Calculated properties

Formula	Symmetry	Case	Functional	Remark	Result	measured
Ti3Ag	Pm-3n	-	r2SCAN	-	electronic DOS in a window of about ±0.4 eV centered on the Fermi energy 1.166 states/eV per atom; maximum zone-centre phonon frequency ω_max of the modelled cell 301.2 1/cm	-
La5Ag4Al	P4/mmm	Si(Al), sublattice concentration 1/4	r2SCAN	-	electronic DOS in a window of about ±0.4 eV centered on the Fermi energy 0.900 states/eV per atom	-
bismuth(III) telluride	R-3m	-	HSE06	-	calculated band-gap energy 1.14 eV	band gap 0.13 eV (trigonal)
Sr4Zr3TiO12	P-1	Al(Zr), Wyckoff position 1b at (0, 0, 0.5)	r2SCAN with HSE06 band edges	further charges may be stable	ZPL position for electron capture by a center of charge 0 3.24 eV; lattice relaxation energy for electron capture by the 0 charge state 1.23 eV; average phonon energy for electron capture in charge state 0 55 meV; lower limit on the Huang–Rhys factor for electron capture by a center of charge 0 22.4; classical barrier height Eb for radiationless electron capture at defect charge 0 0.82 eV; free-to-bound emission peak (radiative electron capture, initial q = 0) 2.01 eV	-
Sr6Ag2Au	P21/c	-	r2SCAN	-	unscreened plasma frequency 1.95 eV; Fermi velocity vF (rms) 2.78 ×10⁵ m/s; interconnect figure of merit ρλ 38.9 ×10⁻¹⁶ Ω m²; min. plasma freq. 1.90 eV; highest plasma frequency ωp in any direction 2.04 eV; ρ0λ along the best axis 37.3 ×10⁻¹⁶ Ω m²	-
Y2WMoGe2C	Cm	ε_[001] = -3%, uniaxial	PBEsol	-	strain energy 7.663 meV/atom; uniaxial tensile stress (negative in compression) -4.416 GPa	-
niobium nitride (100) [Fm-3m] on a gallium nitride (100) [F-43m] substrate	-	-	r2SCAN+rVV10	-	closest atomic contact across the interface 1.81 Å; potential step due to the interface dipole -4.49 eV	-
(130) Hg3Te2Se surface	Imm2	half a plane of Hg termination above Te2Se	r2SCAN+rVV10	-	isotropic surface stress f (tensile positive) 0.4 N/m	-
(110) Rb3SbSe4 surface	Pnma	-	r2SCAN+rVV10	-	γ_surf 0.29 J/m^2	-
PbSbO2Cl	Cmcm	-	PBEsol	-	static dielectric constant ε0 27.1	-
Mg2GaNbN4	Pmn21	-	r2SCAN	-	mh* along c 2.0 m_e; mh* (∥ a) 2.1 m_e; hole eff. mass (b direction) 2.7 m_e	-
CaZnBiSb	I4/mmm	-	LDA	-	electronic DOS in a window of about ±0.2 eV centered on the Fermi energy 0.219 states/eV per atom	-
(10-2) C4H6CdClN3O3S surface	P-1	H (out of O2H) termination above 2 O (out of O2H) and C	r2SCAN+rVV10	-	filled surface-state level above Ev 1.05 eV; E_CBM − ESS (lowest unoccupied surface state) 0.23 eV; isotropic surface stress f (tensile positive) 0.3 N/m	-
K2Ce2CoO6	C2/m	-	r2SCAN+U shifted to the HSE06 gap	-	long-wavelength refractive index 1.89; clamped-ion dielectric permittivity ε(∞) 3.59; n at 589 nm 1.95; long-wavelength Δn 0.214; birefringence (λ = 589 nm) 0.246; Abbe number 22	-
CdAsP	I212121	-	HSEsol	-	magnetic moment 0.00 μB/atom	-
TiFeCoSn	F-43m	-	r2SCAN	-	rigidity modulus 93.2 GPa; E-modulus 232 GPa; lateral contraction ratio ν 0.25; D_calc 8.32 g cm⁻³; K 152 GPa; universal anisotropy index (5G_V/GR + KV/KR − 6) 0.14	-